According to PBEsol, Ti4Al3Si5 (Cm) has a cell volume V (24 atoms) of 349.6 Å³. According to PET-OMat-S (machine-learned potential), Pt2Pd2GeSi (P-6m2) has a unit-cell volume of 89.92 Å³, a number of formula units Z of 1 and a volume per atom of 14.99 Å³. At the r²SCAN level, Ca2LiAsO (Ima2) shows a cell volume V of 364.8 Å³, a number of atoms in the cell of 20 and a volume per atom of 18.24 Å³. According to PET-MAD-S 1.6 (machine-learned potential), wurtzite ZnSe (P63mc) has a unit cell volume (Z = 2) of 91.15 Å³. According to PBEsol, SnCO4 (Cc) has a cell volume of 287.8 Å³, a number of atoms in the cell of 24 and a volume per atom of 11.99 Å³. According to MACE-MPA-0+D3(BJ) (machine-learned potential), AlLuK2O4 (P2/m) has a unit-cell volume of 106.4 Å³ and a number of atoms in the cell of 8. According to PBEsol, Ag2CuC3N3S3 (Cm) has a volume of the unit cell (24 atoms) of 474.8 Å³. At the HSE06+D3 level, InCd2LiTe4 (I-42m) shows a cell volume V of 513.4 Å³ and a number of formula units Z of 2. At the r²SCAN level, Cu31Zn6Ga14 (R3m) shows a unit-cell volume (hexagonal axes) of 1955 Å³, a number of atoms in the cell of 153 and a volume per atom of 12.78 Å³. According to r2SCAN+U+rVV10, MnNdO3 (Pnma) has a volume of the unit cell of 238.8 Å³ and a number of formula units Z of 4. According to r²SCAN, diamond cubic Sn has a cell volume (8 atoms) of 283.2 Å³. At the PET-MAD-S 1.6 (machine-learned potential) level, La3CAs (Pm-3m) shows a unit cell volume of 131.3 Å³ and a number of atoms in the cell of 5. According to rev-vdW-DF2, rock-salt BaTe (Fm-3m) has a unit cell volume (Z = 4) of 348.5 Å³. According to PET-MAD-S 1.6 (machine-learned potential), Nb3CAs (Cmcm) has a volume of the unit cell (Z = 4) of 295.8 Å³. According to PET-OMat-S (machine-learned potential), MoNbTi2Zr4Si8 (Cm) has a unit cell volume of 521.4 Å³ and a number of atoms in the cell of 32. At the r2SCAN+U+rVV10 level, tetragonal spinel Mn2ZnO4 shows a unit cell volume of 300.2 Å³ and a number of atoms in the cell of 28. At the vdW-DF2 level, Bi2MnS4 (R-3m) shows a unit cell volume (hexagonal axes) of 548.4 Å³ and a number of formula units Z of 3. At the SevenNet-l3i5 (machine-learned potential) level, Pt5ScS (P4/mmm) shows a unit cell volume (7 atoms) of 111.9 Å³. At the r²SCAN level, Mn2VO4 (P-1) shows a unit cell volume of 153.0 Å³, a number of atoms in the cell of 14 and a volume per atom of 10.93 Å³. According to r²SCAN, Ga19Ca5Si (I4) has a unit-cell volume (50 atoms) of 990.0 Å³ and a volume per atom of 19.80 Å³. At the PBEsol level, Na4AuHg (I422) shows a cell volume of 316.7 Å³ and a number of formula units Z of 2. At the r2SCAN+rVV10 level, CaAgBi (P63/mmc) shows a cell volume (Z = 2) of 160.2 Å³. At the r2SCAN+rVV10 level, Be2MgSe3 (Imm2) shows a unit cell volume of 236.8 Å³ and a number of formula units Z of 2. According to PBE, BiMgCa2H4 (P4/mmm) has a volume of the conventional unit cell of 125.6 Å³ and a number of formula units Z of 1. At the MACE-MPA-0 (machine-learned potential) level, NbYO4 (Pmc21) shows a unit cell volume of 153.7 Å³ and a number of formula units Z of 2. At the PBEsol level, BaP3 (C2/m) shows a unit cell volume of 380.9 Å³ and a number of formula units Z of 4. According to LDA, ordered Cs0.5Rb0.5Te (Pmc21) has a volume of the unit cell of 309.1 Å³ and a number of atoms in the cell of 8. According to PBE+D3, AlGa2As2Sb (I-4m2) has a unit cell volume of 304.2 Å³ and a number of atoms in the cell of 12. At the r2SCAN+rVV10 level, NbTl3S4 (I-43m) shows a volume of the conventional unit cell of 445.4 Å³ and a number of atoms in the cell of 16. At the PET-MAD-S 1.6 (machine-learned potential) level, ZrGa (P-6m2) shows a unit-cell volume of 39.36 Å³, a number of atoms in the cell of 2 and a volume per atom of 19.68 Å³. At the r²SCAN level, Nb4Si3 (P21/c) shows a volume of the conventional unit cell (56 atoms) of 885.9 Å³. At the PET-OMAD-S (machine-learned potential) level, Mo3TaTi2 (P4mm) shows a unit cell volume (6 atoms) of 94.75 Å³.